Simulation summary

r²SCAN predicts that La4Zr3TiBi2Sb2 (C2) has a cell volume of 688.0 Å³, a number of formula units Z of 2 and a volume per atom of 28.67 Å³.

SevenNet-0+D3(BJ) (machine-learned potential) gives monoclinic AlB3N2P2 (Cm) a cell volume (Z = 2) of 185.2 Å³.

MACE-MPA-0 (machine-learned potential) predicts that trigonal AlIn2PSb2 (P3m1) has a cell volume of 182.6 Å³, a number of atoms in the cell of 6 and a volume per atom of 30.44 Å³.

r²SCAN predicts that monoclinic TcAg3Br2F6 (C2/m) has a cell volume (Z = 2) of 429.8 Å³.

r²SCAN predicts that rhombohedral AlGeTe3 (R-3) has a cell volume (hexagonal axes, Z = 6) of 929.4 Å³ and a volume per atom of 30.98 Å³.

r²SCAN gives orthorhombic Ta6YO12 (Imm2) a cell volume of 468.9 Å³ and a number of formula units Z of 2.

r²SCAN gives tetragonal Ti4H5 (P-42m) a cell volume of 80.91 Å³ and a number of formula units Z of 1.

r²SCAN gives wurtzite CoO (P6_3mc) a cell volume of 46.08 Å³ and a number of atoms in the cell of 4.

HSE gives Cs3Tl2GaO6 (C2/m) a cell volume (24 atoms) of 404.8 Å³ and a volume per atom of 16.87 Å³.

r²SCAN gives hexagonal GaNb3C2 (P6_3/mmc) a cell volume (12 atoms) of 160.1 Å³.

r2SCAN+rVV10 gives orthorhombic GaAl3Ag4Sc4 (Imm2) a cell volume (24 atoms) of 443.5 Å³.

GGA-PBEsol gives monoclinic AlSc4YN6 (P2/m) a cell volume of 135.9 Å³ and a number of atoms in the cell of 12.

PET-MAD-S 1.6 (machine-learned potential) predicts that HfPtZnCu (I-4m2) has a cell volume of 122.2 Å³ and a number of atoms in the cell of 8.

r²SCAN predicts that cubic GaRhNiSc (F-43m) has a cell volume (16 atoms) of 228.5 Å³ and a volume per atom of 14.28 Å³.

GGA-PBEsol gives rhombohedral PbCaS2 (R-3m) a cell volume (hexagonal axes, 12 atoms) of 290.0 Å³ and a volume per atom of 24.17 Å³.

SevenNet-0 (machine-learned potential) gives trigonal Sc2TiLaO6 (P-3m1) a cell volume (Z = 1) of 135.4 Å³ and a volume per atom of 13.54 Å³.

r²SCAN predicts that FeB4 (Pnnm) has a cell volume (10 atoms) of 71.17 Å³.

GGA-PBE gives TiAu2 (I4/mmm) a cell volume (6 atoms) of 103.3 Å³.

HSE predicts that Na9TaV2Te12 (P3m1) has a cell volume of 755.4 Å³ and a number of formula units Z of 1.

r2SCAN+U gives CoMnV4O12 (C2/m) a cell volume of 403.2 Å³ and a number of formula units Z of 2.

r2SCAN+rVV10 gives YICl (P21/m) a cell volume (6 atoms) of 195.8 Å³.

r²SCAN predicts that 1T-VSe2 has a cell volume (3 atoms) of 64.77 Å³ and a volume per atom of 21.59 Å³.

r2SCAN+D3(BJ) gives zinc-blende CdTe a cell volume of 277.5 Å³, a number of formula units Z of 4 and a volume per atom of 34.68 Å³.

GGA-PBEsol predicts that tetragonal AlCo2Zr2 (P4/mbm) has a cell volume (10 atoms) of 155.8 Å³.

PBE+U gives monoclinic NiAs2V2O8 (P2_1/c) a cell volume of 331.2 Å³ and a number of atoms in the cell of 26.

rev-vdW-DF2 predicts that rhombohedral ReSeTe (R3m) has a cell volume (hexagonal axes) of 202.0 Å³ and a number of formula units Z of 3.

r²SCAN gives tetragonal Be3P2 (P4_2/nmc) a cell volume (40 atoms) of 528.4 Å³.

HSE06+D3(BJ) predicts that BiSbS2F2 (Pmn21) has a cell volume of 215.5 Å³ and a number of formula units Z of 2.

GGA-PBEsol gives orthorhombic NiHfGe (Pnma) a cell volume (12 atoms) of 178.8 Å³.

PET-MAD-S 1.6 (machine-learned potential) gives orthorhombic HfLi2Cs2S4 (C222) a cell volume of 515.5 Å³ and a number of formula units Z of 2.

SCAN gives PtCdPb (P-43m) a cell volume of 274.9 Å³ and a number of atoms in the cell of 12.

r²SCAN gives cubic Ir7Cu (Fm-3m) a cell volume (32 atoms) of 447.4 Å³ and a volume per atom of 13.98 Å³.